Calculated properties

- RbGeF3 (space group R3c): r²SCAN cell volume V (hexagonal axes) 605.4 Å³, number of formula units Z 6, volume per atom 20.18 Å³